SevenNet-0 (machine-learned potential) gives Au2ZnGeS3Te (Cm) (remark: doubtful: it relaxed to a cell whose proportions differ from the given one's by over 8%) a unit cell volume (Z = 2) of 408.0 Å³.
r2SCAN meta-GGA predicts that Hf4RuPt6Ga6 (Im-3m) has a unit cell volume of 551.5 Å³ and a number of formula units Z of 2.
PW91 gives cubic aluminium nitride (F-43m) a unit cell volume (8 atoms) of 85.73 Å³ and a volume per atom of 10.72 Å³.
MACE-MPA-0 (machine-learned potential) predicts that FeCo3Pd2 (P-3m1) has a unit cell volume of 77.12 Å³ and a number of atoms in the cell of 6.
r2SCAN meta-GGA gives Eu3UO6 (R-3) a unit cell volume (hexagonal axes, Z = 6) of 1007 Å³.
PET-OMat-S (machine-learned potential) predicts that ordered Sn0.75Si0.25O2 (Pmmm) has a unit cell volume of 138.0 Å³ and a number of atoms in the cell of 12.
r2SCAN meta-GGA predicts that Ru3Ge7 (Im-3m) has a unit cell volume (Z = 4) of 654.0 Å³ and a volume per atom of 16.35 Å³.
MACE-MPA-0 (machine-learned potential) predicts that Sb3AlN2As2 (P3m1) has a unit cell volume (Z = 1) of 184.2 Å³.
DFT (PBE) gives MoCoSi (F-43m) a unit cell volume of 170.6 Å³ and a number of atoms in the cell of 12.
rev-vdW-DF2 predicts that HfTaSSe3 (P3m1) has a unit cell volume (Z = 2) of 270.7 Å³.
DFT (PBEsol) predicts that Na2PbSiSe4 (I-42m) has a unit cell volume (16 atoms) of 489.7 Å³.
PBEsol+D3 predicts that SiNH6F (R3m) has a unit cell volume (hexagonal axes) of 255.8 Å³ and a number of atoms in the cell of 27.
revTPSS gives zinc-blende cadmium monoxide a unit cell volume of 133.8 Å³, a number of formula units Z of 4 and a volume per atom of 16.72 Å³.
r2SCAN+U predicts that CaMnF6 (R-3) has a unit cell volume (hexagonal axes) of 332.2 Å³ and a number of atoms in the cell of 24.
SG4 gives Ta2MoGa2 (P4/mbm) a unit cell volume (10 atoms) of 157.7 Å³ and a volume per atom of 15.77 Å³.
r2SCAN meta-GGA predicts that PbSi5C4Ge2 (P3m1) has a unit cell volume of 177.1 Å³, a number of formula units Z of 1 and a volume per atom of 14.76 Å³.
r2SCAN meta-GGA gives Nb5GaB2 (I4/mcm) a unit cell volume of 464.3 Å³ and a number of atoms in the cell of 32.
r2SCAN+U gives MgNiFeO4 (Imma) a unit cell volume of 290.4 Å³ and a number of atoms in the cell of 28.
SevenNet-l3i5 (machine-learned potential) gives YBiO3 (R-3) a unit cell volume (hexagonal axes, 30 atoms) of 477.5 Å³.
r2SCAN+rVV10 gives CsLiCl2 (P4/nmm) a unit cell volume of 221.3 Å³, a number of formula units Z of 2 and a volume per atom of 27.66 Å³.
MACE-MPA-0 (machine-learned potential) predicts that soda niter (NaNO3) has a unit cell volume (hexagonal axes) of 398.6 Å³ and a number of atoms in the cell of 30.
r2SCAN meta-GGA predicts that Pb3CdSSe3 (P4mm) has a unit cell volume of 218.6 Å³ and a number of atoms in the cell of 8.
DFT (PBE) gives CsRbLi4Cl6 (C2/m) a unit cell volume (Z = 2) of 588.6 Å³.
r2SCAN meta-GGA gives Na2Ga4O7 (P-3) a unit cell volume (13 atoms) of 150.7 Å³.